Calculated properties

| Formula | Space group | System | Theory | Index of refraction of the film at 365 nm | Film extinction coefficient at 365 nm |
|---|---|---|---|---|---|
| vysotskite (palladium sulfide) | - | gap: G0W0, wavelength: 365, period: 100, width: 30, height: 150 | r2SCAN with the gap of G0W0 from r2SCAN, with independent particles | 3.06 | 2.44 |
| Mn8Ge | I4/mmm | gap: HSE06, wavelength: 365, period: 100, width: 30, height: 150 | PBEsol, with independent particles | 2.41 | 4.04 |